Compound & Space group & Functional & two-signed thermoelectric power at T = 600 K [μV/K] \\
\hline
WSi2 & Cccm & Boltzmann transport in two models of scattering (r2SCAN's bands fitted to HSE06's, with spin-orbit coupling) & 66 \\